Computed values

Task: estimate the r2SCAN+rVV10 with HSE06 band edges result for Pm-3m SrTiO3(110) on P-4m2 AlGaAs2(100) [zincblende (110)].
Answer: valence offset (film less substrate) -3.21 eV and conduction offset (film less substrate) -1.62 eV

Q: What does r2SCAN+rVV10 with HSE06 band edges give for F-43m CdS(110) on P4/nmm AgLaOS(102)?
A: The valence offset (film less substrate) is -0.48 eV and the conduction offset (film less substrate) is -0.77 eV.

Q: What does r2SCAN+rVV10 with HSE06 band edges give for rhombohedral NaLuS2(0001) on top of orthorhombic Ag2GeS3(010)?
A: The valence offset (film less substrate) is -0.524 eV and the conduction offset (film less substrate) is 1.10 eV.

Task: estimate the r2SCAN+rVV10 with HSE06 band edges result for Fm-3m CaO(100) on P-4m2 Ga2AsP(001) [zincblende (100)].
Answer: valence offset (film less substrate) -3.15 eV and conduction offset (film less substrate) 0.403 eV

Q: What does r2SCAN+rVV10 with HSE06 band edges give for tetragonal InGaP2(100) [zincblende (110)] on top of tetragonal ZnGeP2(101)?
A: The valence offset (film less substrate) is 0.0797 eV and the conduction offset (film less substrate) is -0.00724 eV.

Q: What does r2SCAN+rVV10 with HSE06 band edges give for rhombohedral InSe(0001) on top of tetragonal SrWO4(101), fit 2?
A: The valence offset (film less substrate) is 1.26 eV and the conduction offset (film less substrate) is -3.56 eV.

Task: estimate the r2SCAN+rVV10 with HSE06 band edges result for tetragonal AlInP2(100) [zincblende (110)] on top of rhombohedral RbLaS2(10-14).
Answer: valence offset (film less substrate) 0.82 eV and conduction offset (film less substrate) -0.42 eV

Q: What does r2SCAN+rVV10 with HSE06 band edges give for cubic NaF(100) on top of cubic ZrO2(111)?
A: The valence offset (film less substrate) is -2.32 eV and the conduction offset (film less substrate) is 1.52 eV.

Q: What does r2SCAN+rVV10 with HSE06 band edges give for tetragonal BiOBr(001) on top of tetragonal BaTe3(001)?
A: The valence offset (film less substrate) is -1.51 eV and the conduction offset (film less substrate) is -0.101 eV.

Task: estimate the r2SCAN+rVV10 with HSE06 band edges result for F-43m SiGe(110) on P4mm BaTiO3(110).
Answer: valence offset (film less substrate) 3.24 eV and conduction offset (film less substrate) 0.96 eV

Task: estimate the r2SCAN+rVV10 with HSE06 band edges result for trigonal MgCl2(0001) on top of hexagonal MoS2(0001), fit 2.
Answer: valence offset (film less substrate) -3.25 eV and conduction offset (film less substrate) 2.31 eV

Task: estimate the r2SCAN+rVV10 with HSE06 band edges result for InSe(0001) [P-6m2] on top of cubic CdS(111)A.
Answer: valence offset (film less substrate) -0.192 eV and conduction offset (film less substrate) -1.20 eV

Q: What does r2SCAN+rVV10 with HSE06 band edges give for cubic LaAlO3(110) on top of cubic GaN(110)?
A: The valence offset (film less substrate) is -1.67 eV and the conduction offset (film less substrate) is 0.20 eV.

Q: What does r2SCAN+rVV10 with HSE06 band edges give for I-4 Cu2ZnSnS4(100) on Pm-3m SrTiO3(100)?
A: The valence offset (film less substrate) is 2.43 eV and the conduction offset (film less substrate) is 0.424 eV.

Q: What does r2SCAN+rVV10 with HSE06 band edges give for monoclinic AlNbO4(001) on top of rhombohedral CuInO2(11-20)?
A: The valence offset (film less substrate) is -3.25 eV and the conduction offset (film less substrate) is 0.18 eV.

Q: What does r2SCAN+rVV10 with HSE06 band edges give for Fm-3m PbSe(110) on Fd-3m ZnGa2O4(110), fit 2?
A: The valence offset (film less substrate) is 3.62 eV and the conduction offset (film less substrate) is -0.492 eV.